Simulation summary

YScPd2 (P4/mmm) | r2SCAN meta-GGA | elastic constant (C11) 159 GPa | elastic constant (C12) 76.9 GPa | elastic constant (C13) 82.2 GPa | elastic constant (C33) 165 GPa | elastic constant (C44) 33.8 GPa | elastic constant (C66) 36.8 GPa
monoclinic NiPtSb4 (P2/m) | r2SCAN meta-GGA | elastic constant (C44) 40.5 GPa | elastic constant (C55) 72.8 GPa | elastic constant (C66) 60.2 GPa | elastic constant (C15) 1.2 GPa | elastic constant (C25) 4.8 GPa | elastic constant (C35) -2.8 GPa
tetragonal Cu2CdO4 (I4_1/amd) | r2SCAN meta-GGA (remark: elastically unstable) | elastic constant (C11) 193 GPa | elastic constant (C12) 35.8 GPa | elastic constant (C13) 38.7 GPa | elastic constant (C33) 67.7 GPa | elastic constant (C44) 17.6 GPa | elastic constant (C66) -6.6 GPa
monoclinic Y6Sb5Te (C2/m) | r2SCAN+rVV10 | elastic constant (C46) 20.2 GPa
benitoite-type barium zirconium silicate | r2SCAN meta-GGA | elastic constant (C11) 171 GPa | elastic constant (C12) 68.6 GPa | elastic constant (C13) 79.6 GPa | elastic constant (C33) 188 GPa | elastic constant (C44) 51.6 GPa
tetragonal Hf4PdAl (I422) | r2SCAN meta-GGA | elastic constant (C11) 169 GPa | elastic constant (C12) 111 GPa | elastic constant (C13) 108 GPa | elastic constant (C33) 163 GPa | elastic constant (C44) 36.8 GPa | elastic constant (C66) 8.8 GPa
CaSc2Se4 (P2/m) | r2SCAN+rVV10 | elastic constant (C46) 8.5 GPa
V2O2F3 (P-1) | r2SCAN+U | elastic constant (C24) -6.0 GPa | elastic constant (C25) -1.7 GPa | elastic constant (C26) 0.2 GPa | elastic constant (C34) -21.0 GPa | elastic constant (C35) 10.7 GPa | elastic constant (C36) -2.7 GPa
triclinic C5H6N10O (P-1) | r2SCAN+rVV10 | elastic constant (C45) 3.4 GPa | elastic constant (C46) -4.7 GPa | elastic constant (C56) -4.0 GPa
monoclinic Cu2CdGeSe3S (Cm) | r2SCAN meta-GGA | elastic constant (C11) 110 GPa | elastic constant (C12) 36.6 GPa | elastic constant (C13) 56.1 GPa | elastic constant (C22) 114 GPa | elastic constant (C23) 55.2 GPa | elastic constant (C33) 83.4 GPa
tetragonal BaAuIn2Si (I4mm) | r2SCAN meta-GGA | elastic constant (C11) 81.2 GPa | elastic constant (C12) 46.9 GPa | elastic constant (C13) 45.5 GPa | elastic constant (C33) 97.6 GPa | elastic constant (C44) 36.6 GPa | elastic constant (C66) 34.2 GPa
orthorhombic vanadium(III) oxybromide (Pmmn) | r2SCAN+U+rVV10 | elastic constant (C44) 11.8 GPa | elastic constant (C55) 15.4 GPa | elastic constant (C66) 51.0 GPa
monoclinic Pt3AlSi5 (C2/c) | r2SCAN meta-GGA | elastic constant (C44) 66.5 GPa | elastic constant (C55) 39.5 GPa | elastic constant (C66) 65.1 GPa | elastic constant (C15) 21.1 GPa | elastic constant (C25) 0.0 GPa | elastic constant (C35) -21.4 GPa
Au5In2Ga (P1) | r2SCAN meta-GGA | elastic constant (C45) -3.4 GPa | elastic constant (C46) 1.3 GPa | elastic constant (C56) 1.4 GPa
triclinic PtAuF6 (P-1) | r2SCAN meta-GGA | elastic constant (C24) -7.1 GPa | elastic constant (C25) -4.3 GPa | elastic constant (C26) -11.9 GPa | elastic constant (C34) 7.5 GPa | elastic constant (C35) -8.5 GPa | elastic constant (C36) -5.1 GPa
monoclinic Mn6OF11 (Cm) | r2SCAN+U and HSE06 | elastic constant (C44) 20.3 GPa | elastic constant (C55) 51.8 GPa | elastic constant (C66) 18.5 GPa | elastic constant (C15) -6.0 GPa | elastic constant (C25) 26.2 GPa | elastic constant (C35) -4.3 GPa